Within HSE06 hybrid DFT, GaInNAs (space group Pmn21) is found to have a density of states within about 0.4 eV of the Fermi level of 0.017 states/eV per atom.
pyrochlore Ca₂Ru₂O₇ was studied in HSE12s (remark: doubtful: the cells may be in different spin or electronic states, so their differences needn't come from the stated change), where its density of states within about 0.4 eV of the Fermi level equals 0.468 states/eV per atom.
lithium barium tantalum oxide (LiBa₃Ta₂O₉) (space group P-3m1) was studied in GGA-PBEsol, where its density of states within about 0.4 eV of the Fermi level equals 0.642 states/eV per atom.
Li_Ga (5-fold site) in intermetallic Sr₂MgGa₃Al₄ (space group C222) (1 in 9) was studied in HSE12s, where its density of states within about 0.4 eV of the Fermi level equals 0.240 states/eV per atom.
Within HSE06 hybrid DFT, a neutral Tl vacancy (site 2 of 2) in Mg2Tl (space group P31m) (54-atom cell) is found to have a density of states within about 0.4 eV of the Fermi level of 0.306 states/eV per atom.
YPd2Zn4 (space group P42/mnm) was studied in optB88-vdW, where its density of states within about 0.4 eV of the Fermi level equals 0.378 states/eV per atom.
Within vdW-DF2, Nb4Pt2In5 (space group P2/m) is found to have a density of states within about 0.4 eV of the Fermi level of 0.576 states/eV per atom.
Within rev-vdW-DF2, calcium cobalt ruthenium germanide (CaCoRuGe₂) (space group F222) (I-4m2 order) is found to have a density of states within about 0.4 eV of the Fermi level of 0.560 states/eV per atom.
Within r2SCAN meta-GGA, Bi substituting for Ir in Ca5Ir3O12 (space group P-62m) (1 in 6) is found to have a density of states within about 0.4 eV of the Fermi level of 0.472 states/eV per atom.
Within LDA (VWN), Pb_Sn in intermetallic AgCu₄Sn (space group F-43m) (1 in 4) is found to have a density of states within about 0.4 eV of the Fermi level of 0.370 states/eV per atom.
SnGe₃C₂ (space group P3m1) was studied in WC, where its density of states within about 0.4 eV of the Fermi level equals 0.159 states/eV per atom.
silver(II) triflate (AgC₂S₂O₆F₆) (space group P-1) was studied in HSE06+D3(BJ), where its density of states within about 0.4 eV of the Fermi level equals 0.096 states/eV per atom.
Zr4NO (space group I41md) was studied in MS-B86bl, where its density of states within about 0.4 eV of the Fermi level equals 0.479 states/eV per atom.
Within HSEsol, a neutral Si-on-Sb antisite in Zr6SiSb2 (space group P31m) (27-atom cell) (remark: doubtful: the average over energy may be far from the value at the Fermi level itself, and can even change the other way) is found to have a density of states within about 0.4 eV of the Fermi level of 0.305 states/eV per atom.
Hf2Ta3VC6 (space group C2/m) was studied in DFT-LDA, where its density of states within about 0.4 eV of the Fermi level equals 0.327 states/eV per atom.
Within GGA-PBEsol, neutral V_Ti (next to 3 C and 3 N) in Ti₃Cr₂C₂N₃ (space group R-3m) (40-atom cell) is found to have a density of states within about 0.4 eV of the Fermi level of 0.501 states/eV per atom, a spin polarisation near the Fermi level of 14.08 %, a net spin moment of the cell of 6.521 μB and a largest spin moment on one atom of 1.439 μB.
Within HSE06 hybrid DFT, hafnium tantalum selenide (Hf₃TaSe₈) (space group P-3m1) is found to have a density of states within about 0.4 eV of the Fermi level of 0.195 states/eV per atom.
Within GGA-PBEsol, intermetallic ScTiAl₆ (space group P4/mmm) is found to have a density of states within about 0.4 eV of the Fermi level of 0.423 states/eV per atom.
Within MS-PBEl, intermetallic RuCoAg₂ (space group P-3m1) is found to have a density of states within about 0.4 eV of the Fermi level of 0.861 states/eV per atom, a spin polarisation near the Fermi level of -25.38 % and a largest spin moment on one atom of 1.976 μB.
Within TM, In₅GaNAs₅ (space group Cm) is found to have a density of states within about 0.4 eV of the Fermi level of 0.120 states/eV per atom.
Within DFT-LDA, Si_Ge in Y₅Ge₃C (space group P6₃/mcm) (1 in 12) is found to have a density of states within about 0.4 eV of the Fermi level of 0.569 states/eV per atom.
Within r2SCAN meta-GGA, Ti₃Pd₂PtGe₂Si (space group Amm2) (remark: doubtful: the average over energy may be far from the value at the Fermi level itself, and can even change the other way) is found to have a density of states within about 0.4 eV of the Fermi level of 0.594 states/eV per atom.
Within HSE06 hybrid DFT, gold indium tin antimonide (Au₄In₄Sn₃Sb) (space group P1) is found to have a density of states within about 0.4 eV of the Fermi level of 0.340 states/eV per atom.
intermetallic Pt₄Ag₂InGa (space group P4/mmm) (1 + 1 superlattice) was studied in v2-sregTM, where its density of states within about 0.4 eV of the Fermi level equals 0.269 states/eV per atom.
TiIr (space group Cmmm) was studied in GGA-PBEsol, where its density of states within about 0.4 eV of the Fermi level equals 0.768 states/eV per atom.
V3Ni (space group Pm-3n) was studied in GGA-PBEsol, where its density of states within about 0.4 eV of the Fermi level equals 1.329 states/eV per atom.
Sc₂Rh₄CuPtB₂ (space group I4/mmm) was studied in GGA-PBEsol, where its density of states within about 0.4 eV of the Fermi level equals 0.383 states/eV per atom, its shear modulus (Hill average) equals 44.63 GPa, its Young's modulus (Hill average) equals 124.8 GPa, its highest zone-centre vibration of the computed cell equals 706.5 cm⁻¹ and its Poisson's ratio (Hill average) equals 0.398.
zirconium diselenide (ZrSe₂) (space group R3m) was studied in rVV10, where its density of states within about 0.4 eV of the Fermi level equals 0.571 states/eV per atom, its shear modulus (Hill average) equals 16.43 GPa, its Young's modulus (Hill average) equals 43.05 GPa, its elastic constant C11 equals 108.2 GPa, its elastic constant C12 equals 42.77 GPa and its elastic constant C13 equals 11.85 GPa.
Within r2SCAN meta-GGA, Ni4CuAgIn6 (space group P2/m) (+0.8% uniaxial strain along [100]) is found to have a density of states within about 0.4 eV of the Fermi level of 0.434 states/eV per atom, an energy relative to the unstrained cell of 0.479 meV/atom and a uniaxial stress, positive in tension of 1.073 GPa.
Within GGA-PBEsol, neutral Ni_Cu in intermetallic Mg₂NiCu₃ (space group R-3m) (24-atom cell) is found to have a density of states within about 0.4 eV of the Fermi level of 0.472 states/eV per atom.
Within HSE06 hybrid DFT, TaCu3 (space group Pmmn) is found to have a density of states within about 0.4 eV of the Fermi level of 0.225 states/eV per atom.
Neutral V_Sb in Ti₄SiC₂Sb (space group P-6m2) (32-atom cell) was studied in r²SCAN+SOC, where its density of states within about 0.4 eV of the Fermi level equals 0.509 states/eV per atom.